First-principles data

AlMnCu₂ Heusler alloy was studied in DFT-r2SCAN, where its ΔEf equals -0.23 eV/atom.